First-principles data

Task: estimate the DFT-PBE result for W3Mo intermetallic [P4/mmm, No. 123] (remark: doubtful).
Answer: average Fermi velocity 6.131 10⁵ m/s

Q: What does DFT-PBEsol give for L12 Ni3Ge (pressurized to 4 GPa)?
A: The average Fermi velocity is 1.666 10⁵ m/s, the polarization-averaged intraband plasma energy is 1.809 eV and the product of resistivity and electron mean free path, averaged over directions is 25.00 10⁻¹⁶ Ω m².

Q: What does DFT-r2SCAN give for GaIn2 intermetallic [Fm-3m, No. 225] (remark: doubtful)?
A: The average Fermi velocity is 11.79 10⁵ m/s.

Task: estimate the DFT-PBE result for InAl intermetallic [Fd-3m, No. 227] (remark: doubtful).
Answer: average Fermi velocity 12.36 10⁵ m/s

Task: estimate the DFT (LDA) result for ScIn3 intermetallic [Pm-3m, No. 221] (in the LaIn3 lattice).
Answer: average Fermi velocity 6.050 10⁵ m/s

Q: What does DFT (LDA) give for ZnCu intermetallic [P63/mmc, No. 194] (remark: doubtful)?
A: The average Fermi velocity is 10.13 10⁵ m/s.

Q: What does DFT-PBE give for Ag2CuIn intermetallic [I-4m2, No. 119] (in the Ag2CuAl lattice) (remark: doubtful)?
A: The average Fermi velocity is 11.09 10⁵ m/s.

Task: estimate the DFT (LDA) result for YAg2Sn intermetallic [Fm-3m, No. 225] (in the YPd2Sn lattice) (remark: doubtful).
Answer: average Fermi velocity 8.512 10⁵ m/s

Task: estimate the LDA (VWN) result for L12 ScGa3 [Pm-3m, No. 221] (in the ScAl3 lattice) (remark: doubtful).
Answer: average Fermi velocity 6.327 10⁵ m/s

Q: What does rev-vdW-DF2 give for RhAl3 intermetallic [Pm-3m, No. 221] (remark: doubtful)?
A: The average Fermi velocity is 5.954 10⁵ m/s.

Task: estimate the DFT-PBEsol result for Ni3Si [Pm-3m] (at 6 GPa).
Answer: average Fermi velocity 1.691 10⁵ m/s, polarization-averaged intraband plasma energy 1.887 eV and product of resistivity and electron mean free path, averaged over directions 23.77 10⁻¹⁶ Ω m²

Task: estimate the DFT-r2SCAN result for TaNbAg2 intermetallic [P4/mmm, No. 123].
Answer: average Fermi velocity 5.015 10⁵ m/s, polarization-averaged intraband plasma energy 6.920 eV, basal-plane Drude plasma energy ħω_p 7.647 eV, c-axis Drude plasma frequency 5.167 eV, product of resistivity and electron mean free path, averaged over directions 6.903 10⁻¹⁶ Ω m² and ab-plane ρ × λ 5.588 10⁻¹⁶ Ω m²

Q: What does DFT-PBEsol give for YC2 [P6/mmm] (remark: doubtful)?
A: The average Fermi velocity is 6.307 10⁵ m/s.

Q: What does DFT-PBEsol give for TiCoCu2 intermetallic [P4mm, No. 99]?
A: The average Fermi velocity is 2.870 10⁵ m/s, the polarization-averaged intraband plasma energy is 3.529 eV, the basal-plane Drude plasma energy ħω_p is 4.067 eV, the c-axis Drude plasma frequency is 2.066 eV, the product of resistivity and electron mean free path, averaged over directions is 14.94 10⁻¹⁶ Ω m² and the ab-plane ρ × λ is 11.22 10⁻¹⁶ Ω m².

Task: estimate the DFT-PBEsol result for hcp magnesium metal (+1% isotropic strain within the (0001) plane) (remark: doubtful).
Answer: average Fermi velocity 9.224 10⁵ m/s

Q: What does DFT-PBE give for AuIn2Sn intermetallic [P-6m2, No. 187] (remark: doubtful)?
A: The average Fermi velocity is 9.825 10⁵ m/s.

Task: estimate the DFT-PBEsol result for CrB-type calcium monosilicide (pressurized to 8 GPa) (remark: doubtful).
Answer: average Fermi velocity 3.415 10⁵ m/s

Task: estimate the DFT-PBEsol result for NiCu2Ag intermetallic [P4/mmm, No. 123] (in the NiCu2Zn lattice) (remark: doubtful).
Answer: average Fermi velocity 5.389 10⁵ m/s

Q: What does DFT-r2SCAN give for NiAgIr2 intermetallic [P4/mmm, No. 123] (remark: doubtful)?
A: The average Fermi velocity is 3.120 10⁵ m/s.

Task: estimate the DFT-PBE result for TaNbMo [P3m1] (remark: doubtful).
Answer: average Fermi velocity 4.932 10⁵ m/s

Task: estimate the optB86b-vdW result for CsCl-type IrAl.
Answer: average Fermi velocity 4.397 10⁵ m/s, polarization-averaged intraband plasma energy 4.408 eV and product of resistivity and electron mean free path, averaged over directions 22.77 10⁻¹⁶ Ω m²

Task: estimate the DFT-r2SCAN result for tetragonal titanium dihydride (remark: doubtful).
Answer: average Fermi velocity 2.749 10⁵ m/s

Q: What does DFT-r2SCAN give for NiAs-type nickel monosulfide (-2.4% strain along [1-100], no Poisson relaxation) (remark: doubtful)?
A: The average Fermi velocity is 3.228 10⁵ m/s.

Q: What does DFT-PBEsol give for L12 LaPd3 [Pm-3m] (-1.2% biaxial strain in the (001) plane)?
A: The average Fermi velocity is 7.262 10⁵ m/s, the polarization-averaged intraband plasma energy is 4.591 eV, the basal-plane Drude plasma energy ħω_p is 4.570 eV, the c-axis Drude plasma frequency is 4.632 eV, the product of resistivity and electron mean free path, averaged over directions is 18.66 10⁻¹⁶ Ω m² and the ab-plane ρ × λ is 18.84 10⁻¹⁶ Ω m².